DFT results

[DFT-r2SCAN] Co1 V1 in Pm-3m: plasma energy = 3.49 eV, rms Fermi velocity ⟨v_F²⟩^(1/2) = 3.67 ×10⁵ m/s, product of resistivity and mean free path = 15.8 ×10⁻¹⁶ Ω m², spin polarisation of the current = 30 %
[DFT-r2SCAN] MgTiRhZn in P4mm: plasma energy = 3.44 eV, rms Fermi velocity ⟨v_F²⟩^(1/2) = 3.69 ×10⁵ m/s, product of resistivity and mean free path = 17.4 ×10⁻¹⁶ Ω m², lowest plasma frequency ωp = 2.99 eV, Drude plasma energy (maximum over directions) = 4.20 eV, ρλ product along the best axis = 15.1 ×10⁻¹⁶ Ω m²
[DFT-r2SCAN] V2Fe5SiB2 in P4/mbm: plasma energy = 2.16 eV, rms Fermi velocity ⟨v_F²⟩^(1/2) = 2.54 ×10⁵ m/s, product of resistivity and mean free path = 28.5 ×10⁻¹⁶ Ω m², lowest plasma frequency ωp = 1.24 eV, Drude plasma energy (maximum over directions) = 3.31 eV, ρλ product along the best axis = 13.2 ×10⁻¹⁶ Ω m²
[DFT-r2SCAN] Mo1 Ti2 Zn1 in Fm-3m: plasma energy = 4.29 eV, rms Fermi velocity ⟨v_F²⟩^(1/2) = 3.19 ×10⁵ m/s, product of resistivity and mean free path = 9.30 ×10⁻¹⁶ Ω m²
[DFT-r2SCAN] B2 Fe5 Hf2 Ta1 in P4/mbm: plasma energy = 1.65 eV, rms Fermi velocity ⟨v_F²⟩^(1/2) = 2.78 ×10⁵ m/s, product of resistivity and mean free path = 53.6 ×10⁻¹⁶ Ω m², lowest plasma frequency ωp = 1.52 eV, Drude plasma energy (maximum over directions) = 1.88 eV, ρλ product along the best axis = 46.8 ×10⁻¹⁶ Ω m²
[DFT-r2SCAN] Pd4 Pt5 Zn2 in C2/m: plasma energy = 3.96 eV, rms Fermi velocity ⟨v_F²⟩^(1/2) = 2.80 ×10⁵ m/s, product of resistivity and mean free path = 10.3 ×10⁻¹⁶ Ω m², lowest plasma frequency ωp = 2.77 eV, Drude plasma energy (maximum over directions) = 5.42 eV, ρλ product along the best axis = 6.04 ×10⁻¹⁶ Ω m²
[r2SCAN+rVV10] La6ZnSb15 in Imm2: plasma energy = 3.02 eV, rms Fermi velocity ⟨v_F²⟩^(1/2) = 5.93 ×10⁵ m/s, product of resistivity and mean free path = 36.2 ×10⁻¹⁶ Ω m², lowest plasma frequency ωp = 1.52 eV, Drude plasma energy (maximum over directions) = 3.63 eV, ρλ product along the best axis = 26.0 ×10⁻¹⁶ Ω m²
[DFT-r2SCAN] Mo1 W1 in P-1: plasma energy = 7.20 eV, rms Fermi velocity ⟨v_F²⟩^(1/2) = 8.27 ×10⁵ m/s, product of resistivity and mean free path = 8.28 ×10⁻¹⁶ Ω m², lowest plasma frequency ωp = 7.07 eV, Drude plasma energy (maximum over directions) = 7.31 eV, ρλ product along the best axis = 7.99 ×10⁻¹⁶ Ω m²
[DFT-r2SCAN] Ba1 Cu1 Sn2 in Cmmm: plasma energy = 3.91 eV, rms Fermi velocity ⟨v_F²⟩^(1/2) = 6.43 ×10⁵ m/s, product of resistivity and mean free path = 22.0 ×10⁻¹⁶ Ω m², lowest plasma frequency ωp = 2.82 eV, Drude plasma energy (maximum over directions) = 4.76 eV, ρλ product along the best axis = 14.9 ×10⁻¹⁶ Ω m²
[DFT-r2SCAN] Cu2 Ga2 Mg7 in C2/m: plasma energy = 5.20 eV, rms Fermi velocity ⟨v_F²⟩^(1/2) = 7.65 ×10⁵ m/s, product of resistivity and mean free path = 14.7 ×10⁻¹⁶ Ω m², lowest plasma frequency ωp = 4.76 eV, Drude plasma energy (maximum over directions) = 5.97 eV, ρλ product along the best axis = 11.8 ×10⁻¹⁶ Ω m²
[DFT-r2SCAN] Al2 Fe1 Ti2 in I41/amd: plasma energy = 1.47 eV, rms Fermi velocity ⟨v_F²⟩^(1/2) = 2.54 ×10⁵ m/s, product of resistivity and mean free path = 60.4 ×10⁻¹⁶ Ω m², lowest plasma frequency ωp = 0.93 eV, Drude plasma energy (maximum over directions) = 1.68 eV, ρλ product along the best axis = 48.2 ×10⁻¹⁶ Ω m²
[DFT-r2SCAN] Ru3Ir in Pmm2: plasma energy = 8.20 eV, rms Fermi velocity ⟨v_F²⟩^(1/2) = 6.80 ×10⁵ m/s, product of resistivity and mean free path = 5.14 ×10⁻¹⁶ Ω m², lowest plasma frequency ωp = 7.77 eV, Drude plasma energy (maximum over directions) = 8.50 eV, ρλ product along the best axis = 4.59 ×10⁻¹⁶ Ω m²
[DFT-r2SCAN] Ir1 La1 P1 in I41md: plasma energy = 3.15 eV, rms Fermi velocity ⟨v_F²⟩^(1/2) = 3.88 ×10⁵ m/s, product of resistivity and mean free path = 20.0 ×10⁻¹⁶ Ω m², lowest plasma frequency ωp = 2.81 eV, Drude plasma energy (maximum over directions) = 3.31 eV, ρλ product along the best axis = 17.9 ×10⁻¹⁶ Ω m²
[DFT-r2SCAN] Al2 Ga1 Sc2 in P4/mbm: plasma energy = 3.50 eV, rms Fermi velocity ⟨v_F²⟩^(1/2) = 4.21 ×10⁵ m/s, product of resistivity and mean free path = 18.2 ×10⁻¹⁶ Ω m², lowest plasma frequency ωp = 3.49 eV, Drude plasma energy (maximum over directions) = 3.51 eV, ρλ product along the best axis = 17.3 ×10⁻¹⁶ Ω m²
[DFT-r2SCAN] Al16 Ni3 Sc4 in P4/mmm: plasma energy = 3.04 eV, rms Fermi velocity ⟨v_F²⟩^(1/2) = 4.75 ×10⁵ m/s, product of resistivity and mean free path = 27.5 ×10⁻¹⁶ Ω m², lowest plasma frequency ωp = 2.04 eV, Drude plasma energy (maximum over directions) = 3.43 eV, ρλ product along the best axis = 22.3 ×10⁻¹⁶ Ω m²
[DFT-r2SCAN] As2 Co1 Ir1 Sr1 in I-4m2: plasma energy = 3.32 eV, rms Fermi velocity ⟨v_F²⟩^(1/2) = 4.31 ×10⁵ m/s, product of resistivity and mean free path = 21.3 ×10⁻¹⁶ Ω m², lowest plasma frequency ωp = 2.64 eV, Drude plasma energy (maximum over directions) = 3.62 eV, ρλ product along the best axis = 18.5 ×10⁻¹⁶ Ω m²